Simulation summary

* Ta$_{2}$CrCo$_{3}$Sb$_{3}$ (Imm2, no. 44): DFT (PBE) cell volume (Z = 2) 315.4 Å³
* Zn$_{2}$SnSe$_{4}$ (I$\bar{4}$2m, no. 121): r2SCAN meta-GGA volume of the unit cell 361.6 Å³, number of formula units Z 2, volume per atom 25.83 Å³
* In$_{5}$Sb$_{4}$Bi (R3m, no. 160): DFT (PBEsol) unit-cell volume (hexagonal axes, 30 atoms) 1059 Å³
* CsCaCO3F (P-6m2): SevenNet-0 (machine-learned potential) unit cell volume (Z = 1) 117.7 Å³
* Ca$_{2}$Co$_{3}$Pt (R$\bar{3}$m, no. 166): WC volume of the unit cell (hexagonal axes) 283.7 Å³, number of atoms in the cell 18
* GeClF (Pnma, no. 62): rVV10 unit cell volume 235.7 Å³, number of formula units Z 4
* 8H-silicon carbide (P6$_{3}$mc, no. 186): PET-OMAD-S (machine-learned potential) unit-cell volume (16 atoms) 165.6 Å³
* Ti$_{4}$AuIn$_{3}$ (P4/mmm, no. 123): r2SCAN meta-GGA unit-cell volume 147.1 Å³, number of atoms in the cell 8